Sc$_{5}$In$_{4}$ in P6$_{3}$/mcm | r2SCAN | unit cell volume (Z = 2) 414.4 Å³
Mn$_{2}$HfZrO$_{6}$ in R3 | r2SCAN | unit cell volume (hexagonal axes) 361.2 Å³ | number of atoms in the cell 30 | volume per atom 12.04 Å³